According to r2SCAN+rVV10, Pt3P4 [Pbca] has a mass density of 10.30 g/cc, a signed distance to the hull of all other phases (positive above) of 277 meV atom⁻¹, an E<sub>coh</sub> of 5.08 eV per atom and a density of states at the Fermi energy of 0.17 per eV per atom.
At the r2SCAN level, tetragonal CuGeP<sub>2</sub> [I-42d, tetragonal] shows an elastic stiffness C11 of 105 GPa, an elastic stiffness C12 of 93.3 GPa, an elastic stiffness C13 of 78.1 GPa, an elastic stiffness C33 of 126 GPa, an elastic stiffness C44 of 33.4 GPa and an elastic stiffness C66 of 53.0 GPa.
According to r2SCAN+rVV10, monoclinic Sr<sub>2</sub>CeThAs<sub>4</sub> [P2/m, monoclinic] has a bulk/shear modulus ratio of 1.61, a longitudinal speed of sound of 4.36 km s⁻¹, a shear wave velocity of 2.54 km s⁻¹, an average acoustic velocity of 2.82 km s⁻¹, a T<sub>D</sub> of 274 K and a minimal lattice thermal conductivity (k<sub>min</sub>) of 0.56 W m-1 K-1.
At the r2SCAN level, MgTiCo4 [F-43m] shows an avg. Bader charge (Mg) of 1.58 e, an avg. Bader charge (Ti) of 1.30 e and an avg. Bader charge (Co) of -0.72 e.
According to r2SCAN+rVV10, Bi2IrS4Br [C2/m] has a ΔH<sub>f</sub> of -0.50 eV per atom.
According to r2SCAN, monoclinic Hf<sub>2</sub>FeGe [P2<sub>1</sub>/m, monoclinic] has a number of 5d electrons per hafnium atom in filled states of 3.1, an E<sub>F</sub>-referenced center of mass of the occupied Hf 5d partial DOS of -2.16 eV, a number of 3d electrons per iron atom in filled states of 6.8, an E<sub>F</sub>-referenced center of mass of the occupied Fe 3d partial DOS of -2.15 eV, a number of 4s electrons per germanium atom in filled states of 1.3 and an E<sub>F</sub>-referenced center of mass of the occupied Ge 4s partial DOS of -9.35 eV.
At the r2SCAN+U level, Ba2CoRhO6 [I4/mmm] shows an imaginary part of the interband dielectric function at 3 eV of 4.2 and an imaginary part of the interband dielectric function at 5 eV of 4.7.
According to HSE06, Li at the Hg position (Li<sub>Hg</sub>) in monoclinic Ag<sub>2</sub>HgGeTe<sub>2</sub>S<sub>2</sub> [C2, monoclinic] has a (0/-) thermodynamic transition level above the valence band edge of 0.04 eV and a (0/-) thermodynamic transition level below the conduction band edge of 0.82 eV.
At the r2SCAN level, Y4Ag3Au2 [P-3m1] shows an imaginary part of the interband dielectric function at 0.5 eV of 68, an imaginary part of the interband dielectric function at 0.75 eV of 54, an imaginary part of the interband dielectric function at 1 eV of 43, an imaginary part of the interband dielectric function at 1.25 eV of 31, an imaginary part of the interband dielectric function at 1.5 eV of 18 and an imaginary part of the interband dielectric function at 2 eV of 11.
At the r2SCAN level, SmPt4In [F-43m] shows a smallest platinum–platinum separation d<sub>min</sub> of 2.68 Å, a closest Pt–In contact distance of 3.16 Å and a closest Sm–Pt contact distance of 3.16 Å.
According to r2SCAN+rVV10, monoclinic Ba<sub>2</sub>CaLaSe<sub>4</sub> [P2/m, monoclinic] has a G-modulus of 29.5 GPa, a Young's modulus of elasticity of 74.3 GPa, a Poisson coefficient of 0.26, a mass density of 5.15 g/cc, a bulk modulus B of 51.5 GPa and a universal elastic anisotropy index of 1.4.
According to r2SCAN, monoclinic W<sub>7</sub>Zn [C2/m, monoclinic] has a cell volume per atom of 15.7 Å^3/atom.
According to r2SCAN, Ta6VRu5 [Cmmm] has a bulk resistivity times mean free path along the axis where the product is largest of 21.0 ×10⁻¹⁶ Ω m² and a degree of spin polarization of the current of 12 %.
At the GW (G0W0 from r2SCAN) level, Mg2Ga2Te2S3 [P-3m1] shows a calculated E<sub>gap</sub> of 2.50 eV.
According to r2SCAN, orthorhombic LaMn<sub>2</sub>SiN [Cmcm, orthorhombic] ([100] axis strained uniaxially by +1.5%) has a d<sub>max</sub> from N to its first coordination shell of 1.920 Å and an average strain perpendicular to the loading direction of -0.397 %.
At the PBEsol level, tetragonal Ag<sub>2</sub>AuVSe<sub>4</sub> [P-42m, tetragonal] (remark: doubtful: the cell and its end members may not have kept one structure) shows an Au<sub>3</sub>VSe<sub>4</sub>–Ag<sub>3</sub>VSe<sub>4</sub> mixing energy (P-43m endmembers as reference) of -0.251 meV atom⁻¹.